First-principles data

[HSE06 + SOC] kaolinite Al2Si2O9H4, n-type conduction: Seebeck coefficient α for a doping density of 1e+18/cm³ at 900 K = -543 μV K⁻¹, Seebeck coefficient α for a doping density of 1e+19/cm³ at 900 K = -346 μV K⁻¹, Seebeck coefficient α for a doping density of 1e+20/cm³ at 900 K = -163 μV K⁻¹
[r2SCAN + SOC] LaH3 (Fm-3m), holes (remark: The undoped crystal's own electrons and holes change the coefficient by 10 μV/K or more up to 10¹⁸ per cm³ at 300 K, up to 10¹⁹ at 600 K and up to 10²⁰ at 900 K, and the second set's often at heavier doping and lower temperature too. Those values hang on the gap, and on giving electrons and holes the same relaxation time. r2SCAN usually makes a gap too narrow. HSE06 gives these bands a gap of 0.21 eV): Seebeck coefficient α for a doping density of 1e+18/cm³ at 900 K = 8 μV K⁻¹, Seebeck coefficient α for a doping density of 1e+19/cm³ at 900 K = 29 μV K⁻¹, Seebeck coefficient α for a doping density of 1e+20/cm³ at 900 K = 87 μV K⁻¹
[HSE06 + SOC] BaGaH5 (P21), holes: Seebeck coefficient α for a doping density of 1e+18/cm³ at 900 K = 648 μV K⁻¹, Seebeck coefficient α for a doping density of 1e+19/cm³ at 900 K = 451 μV K⁻¹, Seebeck coefficient α for a doping density of 1e+20/cm³ at 900 K = 259 μV K⁻¹, Seebeck coefficient α for a doping density of 1e+21/cm³ at 900 K = 107 μV K⁻¹
[HSE06 + SOC] YBr3 (R-3), electrons: Seebeck coefficient α for a doping density of 1e+18/cm³ at 900 K = -805 μV K⁻¹, Seebeck coefficient α for a doping density of 1e+19/cm³ at 900 K = -606 μV K⁻¹, Seebeck coefficient α for a doping density of 1e+20/cm³ at 900 K = -408 μV K⁻¹, Seebeck coefficient α for a doping density of 1e+21/cm³ at 900 K = -209 μV K⁻¹
[r2SCAN + SOC] AuLaO (P4/nmm, tetragonal), n-type conduction (remark: The undoped crystal's own electrons and holes change the coefficient by 10 μV/K or more up to 10¹⁹ per cm³ at 600 K and up to 10¹⁹ at 900 K, and the second set's often at heavier doping and lower temperature too. Those values hang on the gap, and on giving electrons and holes the same relaxation time. r2SCAN usually makes a gap too narrow. HSE06 gives these bands a gap of 0.34 eV): Seebeck coefficient α for a doping density of 1e+18/cm³ at 900 K = -167 μV K⁻¹, Seebeck coefficient α for a doping density of 1e+19/cm³ at 900 K = -242 μV K⁻¹, Seebeck coefficient α for a doping density of 1e+20/cm³ at 900 K = -227 μV K⁻¹, Seebeck coefficient α for a doping density of 1e+21/cm³ at 900 K = -56 μV K⁻¹
[r2SCAN + SOC] trigonal HoH3, n-type conduction (remark: The undoped crystal's own electrons and holes change the coefficient by 10 μV/K or more up to 10¹⁹ per cm³ at 300 K, up to 10²⁰ at 600 K and up to 10²⁰ at 900 K, and the second set's often at heavier doping and lower temperature too. Those values, of which some even have their sign reversed, hang on the gap, and on giving electrons and holes the same relaxation time. r2SCAN usually makes a gap too narrow. In the DFT code and without spin-orbit coupling, HSE06 gives these bands a gap of 0.18 eV): Seebeck coefficient α for a doping density of 1e+18/cm³ at 900 K = 11 μV K⁻¹, Seebeck coefficient α for a doping density of 1e+19/cm³ at 900 K = -5 μV K⁻¹, Seebeck coefficient α for a doping density of 1e+20/cm³ at 900 K = -99 μV K⁻¹
[HSE06 + SOC] AlKTe2 (I4/mcm, tetragonal), p-type transport: Seebeck coefficient α for a doping density of 1e+18/cm³ at 900 K = 708 μV K⁻¹, Seebeck coefficient α for a doping density of 1e+19/cm³ at 900 K = 509 μV K⁻¹, Seebeck coefficient α for a doping density of 1e+20/cm³ at 900 K = 312 μV K⁻¹, Seebeck coefficient α for a doping density of 1e+21/cm³ at 900 K = 123 μV K⁻¹
[r2SCAN + SOC] Ca3AsCl3 (Pm-3m, cubic), n-type conduction: Seebeck coefficient α for a doping density of 1e+18/cm³ at 900 K = -681 μV K⁻¹, Seebeck coefficient α for a doping density of 1e+19/cm³ at 900 K = -483 μV K⁻¹, Seebeck coefficient α for a doping density of 1e+20/cm³ at 900 K = -288 μV K⁻¹, Seebeck coefficient α for a doping density of 1e+21/cm³ at 900 K = -118 μV K⁻¹
[HSE06 + SOC] arsenopyrite-type RuSbTe (P21/c), holes: Seebeck coefficient α for a doping density of 1e+18/cm³ at 900 K = 552 μV K⁻¹, Seebeck coefficient α for a doping density of 1e+19/cm³ at 900 K = 498 μV K⁻¹, Seebeck coefficient α for a doping density of 1e+20/cm³ at 900 K = 309 μV K⁻¹, Seebeck coefficient α for a doping density of 1e+21/cm³ at 900 K = 149 μV K⁻¹
[HSE06 + SOC] defect chalcopyrite Al2HgS4, p-type transport: Seebeck coefficient α for a doping density of 1e+18/cm³ at 900 K = 843 μV K⁻¹, Seebeck coefficient α for a doping density of 1e+19/cm³ at 900 K = 644 μV K⁻¹, Seebeck coefficient α for a doping density of 1e+20/cm³ at 900 K = 446 μV K⁻¹, Seebeck coefficient α for a doping density of 1e+21/cm³ at 900 K = 247 μV K⁻¹
[HSE06 + SOC] CdI2-type NiO2, p-type transport: Seebeck coefficient α for a doping density of 1e+18/cm³ at 900 K = 841 μV K⁻¹, Seebeck coefficient α for a doping density of 1e+21/cm³ at 900 K = 248 μV K⁻¹
[r2SCAN + SOC] HgCuAgSiSe4 (I-4, tetragonal), n-type conduction (remark: The undoped crystal's own electrons and holes change the coefficient by 10 μV/K or more up to 10¹⁸ per cm³ at 600 K and up to 10¹⁹ at 900 K, and the second set's often at heavier doping and lower temperature too. Those values hang on the gap, and on giving electrons and holes the same relaxation time. r2SCAN usually makes a gap too narrow. HSE06 gives these bands a gap of 0.80 eV): Seebeck coefficient α for a doping density of 1e+18/cm³ at 900 K = -105 μV K⁻¹, Seebeck coefficient α for a doping density of 1e+19/cm³ at 900 K = -129 μV K⁻¹, Seebeck coefficient α for a doping density of 1e+20/cm³ at 900 K = -131 μV K⁻¹